First-principles data

## zircon-type CrPrO4
r2SCAN+U results
total moment (4f moments not included): 0.00 μB per formula unit

## NpAcTmO6 (P-31c)
r2SCAN meta-GGA results
total moment (4f moments not included): 1 μB per formula unit
magnetization μ₀M without 4f moments: 0.079 T

## Co7Tb2B3 (P6/mmm)
r2SCAN meta-GGA results
total moment (4f moments not included): 5.63 μB per formula unit
magnetization μ₀M without 4f moments: 0.47 T

## PrMnGe (P4/nmm)
r2SCAN meta-GGA results
total moment (4f moments not included): 0.00 μB per formula unit

## anti-Th3P4-type Bi3Tb4
r2SCAN+rVV10 results
total moment (4f moments not included): 2.66 μB per formula unit
magnetization μ₀M without 4f moments: 0.15 T
degree of spin polarisation at the Fermi energy in per cent (4f moments omitted): -17

## RuPr6Br10 (P-1)
r2SCAN+rVV10 results
total moment (4f moments not included): 0.00 μB per formula unit

## SmBCO (Cu3SmBa2O7)
r2SCAN meta-GGA results
total moment (4f moments not included): 0.00 μB per formula unit

## TlSm2 (Pmmn)
r2SCAN meta-GGA results
total moment (4f moments not included): 0.95 μB per formula unit
magnetization μ₀M without 4f moments: 0.12 T
degree of spin polarisation at the Fermi energy in per cent (4f moments omitted): 38